DFT results

When Li4GeSiO6 (C2) is calculated with r2SCAN, the E_hull is 43 meV per atom, the cohesive energy is 5.05 eV atom⁻¹ and the density is 3.91 g/cm^3. When K3OsO4(OH)2 (P21/m) is calculated with r2SCAN, the E_hull is 0.0 meV per atom, the cohesive energy is 4.18 eV atom⁻¹, the density is 3.88 g/cm^3 and the heat of formation with spin-orbit effects included is -1.484 eV atom⁻¹. We ran r2SCAN+rVV10 on NaMgIn2Br5 (Cmc2_1) and found that its E_hull is 67 meV per atom, its cohesive energy is 2.97 eV atom⁻¹ and its density is 4.13 g/cm^3. When KLiSO4 (P31c) is calculated with r2SCAN, the E_hull is 0.0 meV per atom, the cohesive energy is 4.45 eV atom⁻¹ and the density is 2.40 g/cm^3. As measured, KLiSO4 (P63) has a density of 2.393 g/cm³ (293 K). We ran r2SCAN on K2CdP2O6 (C2/m) and found that its E_hull is 31 meV per atom, its cohesive energy is 4.63 eV atom⁻¹ and its density is 3.67 g/cm^3. When KBeInF4 (P2_1/m) is calculated with r2SCAN+rVV10, the E_hull is 49 meV per atom, the cohesive energy is 4.51 eV atom⁻¹ and the density is 3.74 g/cm^3. We ran r2SCAN on Ca3SbBO3 (P6_3/mmc) and found that its E_hull is 0.0 meV per atom, its cohesive energy is 5.54 eV atom⁻¹, its density is 3.43 g/cm^3 and its heat of formation with spin-orbit effects included is -2.601 eV atom⁻¹. When Y3TiO5(OH)3 (P21/m) is calculated with r2SCAN, the E_hull is 0.0 meV per atom, the cohesive energy is 6.11 eV atom⁻¹ and the density is 4.52 g/cm^3. We ran r2SCAN+rVV10 on SnGe3Br8 (R-3m) and found that its E_hull is 32 meV per atom, its cohesive energy is 2.89 eV atom⁻¹, its density is 4.43 g/cm^3 and its heat of formation with spin-orbit effects included is -0.593 eV atom⁻¹. When Ag3PuBr7 (Cm) is calculated with r2SCAN+U, the E_hull is 64 meV per atom and the density is 4.91 g/cm^3. When K3Bi2InS6 (C2/m) is calculated with r2SCAN+rVV10, the E_hull is 12 meV per atom, the cohesive energy is 3.42 eV atom⁻¹, the density is 4.52 g/cm^3 and the heat of formation with spin-orbit effects included is -0.950 eV atom⁻¹. We ran r2SCAN on Y3AgSnSe7 (P6_3) and found that its E_hull is 46 meV per atom, its cohesive energy is 4.47 eV atom⁻¹, its density is 5.85 g/cm^3 and its heat of formation with spin-orbit effects included is -1.452 eV atom⁻¹.